| Compound | Symmetry | Method | Remark | p-type pinning level above the valence band edge [eV] | n-type doping limit (E_CBM − E_F) [eV] |
|---|---|---|---|---|---|
| larnite (dicalcium silicate) | - | r²SCAN with HSE06 band edges | only lower bounds | 1.07 | 1.36 |
| pseudowollastonite-type barium germanate | C2/c | r²SCAN with HSE06 band edges | only lower bounds | 1.35 | 0.64 |
| perovskite bismuth indate | Pna21 | r²SCAN with HSE06 band edges | - | 1.08 | 1.37 |
| Sb4Se3S3 | Pmc21 | r²SCAN+rVV10 with HSE06 band edges | - | 0.25 | 0.31 |
| barium bismuth oxide Ba2Bi2O5 | P21/c | r²SCAN with HSE06 band edges | - | 0.85 | 0.25 |